DFT results

Q: What does r2SCAN give for NbRh2Cu (P4/mmm, No. 123)?
A: The unit-cell volume (4 atoms) is 56.13 Å³.

Q: What does r²SCAN+U give for BeMoO4 (P3121, No. 152)?
A: The unit cell volume is 256.7 Å³ and the number of atoms in the cell is 18.

Q: What does MS0 give for Ba2STe (R-3m, No. 166)?
A: The unit-cell volume (hexagonal axes) is 459.9 Å³ and the number of formula units Z is 3.

Q: What does PW91 give for calcite CaCO3?
A: The cell volume V (hexagonal axes, 30 atoms) is 377.7 Å³ and the volume per atom is 12.59 Å³.

Task: estimate the r²SCAN+U+rVV10 result for Mg5Ni2O6(OH)2 (I4/mmm, No. 139).
Answer: cell volume V 295.8 Å³, number of atoms in the cell 34 and volume per atom 8.700 Å³

Task: estimate the PBEsol result for Cd2MgZnO4 (P1, No. 1).
Answer: conventional cell volume 220.3 Å³ and number of formula units Z 2

Task: estimate the r2SCAN result for GaAl2B2N5 (R3m).
Answer: unit cell volume (hexagonal axes) 264.1 Å³ and number of atoms in the cell 30

Task: estimate the rev-vdW-DF2 result for Si4C3Ge (Pmm2).
Answer: cell volume (Z = 1) 110.2 Å³ and volume per atom 13.78 Å³

Q: What does PET-OMAD-S (machine-learned potential) give for YScB4 (Pmmm, No. 47)?
A: The unit cell volume is 65.20 Å³, the number of formula units Z is 1 and the volume per atom is 10.87 Å³.

Q: What does r²SCAN+rVV10 give for AuAlSe2 (I-42d)?
A: The cell volume is 382.2 Å³ and the number of atoms in the cell is 16.

Task: estimate the HSE06 result for ZrSn2O6 (P-31m, No. 162).
Answer: cell volume V (9 atoms) 109.2 Å³

Q: What does rev-vdW-DF2 give for Ge4SeS3 (P1, No. 1)?
A: The unit cell volume (16 atoms) is 385.7 Å³.

Task: estimate the PBEsol result for Ca3CuAl3Ge2 (P-62m, No. 189).
Answer: volume of the unit cell (9 atoms) 178.3 Å³

Task: estimate the SevenNet-0 (machine-learned potential) result for PbS (P21/m).
Answer: volume of the conventional unit cell 255.2 Å³ and number of atoms in the cell 8

Q: What does HSE06 give for Ga5AlP4As2 (Cm)?
A: The volume of the unit cell (Z = 2) is 509.4 Å³.

Q: What does PBEsol give for CuPt (P-6m2, No. 187)?
A: The volume of the conventional unit cell (Z = 1) is 26.90 Å³.

Q: What does r2SCAN give for Ca3SnS5 (C2/m, No. 12)?
A: The unit cell volume (Z = 4) is 909.0 Å³ and the volume per atom is 25.25 Å³.

Q: What does PET-MAD-S 1.6 (machine-learned potential) give for Co2Al5 (C2/m, No. 12)?
A: The unit cell volume is 187.8 Å³ and the number of atoms in the cell is 14.

Task: estimate the HISS result for MgHg2ZnTe4 (R3m, No. 160).
Answer: unit cell volume (hexagonal axes) 786.3 Å³ and number of formula units Z 3

Q: What does HSE06 give for Ga4AlAs5 (I-4)?
A: The cell volume (20 atoms) is 458.9 Å³.

Q: What does r2SCAN give for NaCuMoO4(OH) (Pnma, No. 62)?
A: The unit cell volume (Z = 4) is 433.4 Å³.

Q: What does r2SCAN give for RbLi2AsS4 (I-42m, No. 121)?
A: The unit-cell volume is 377.1 Å³, the number of formula units Z is 2 and the volume per atom is 23.57 Å³.

Q: What does EAM (force field) give for FeNiAl2 (P4/mmm, No. 123)?
A: The unit cell volume is 53.34 Å³ and the number of atoms in the cell is 4.

Q: What does r²SCANh give for D019 YAl3 (P63/mmc)?
A: The unit cell volume is 157.0 Å³ and the number of atoms in the cell is 8.